Simulation summary

hexagonal LiCaCO3F (space group #187) / HSE06 hybrid DFT / calculated Eg^dir 5.635 eV
monoclinic Ni6AuZn2 (space group #12) / r2SCAN meta-GGA / net spin magnetic moment including spin–orbit interaction 2.41 μB per formula unit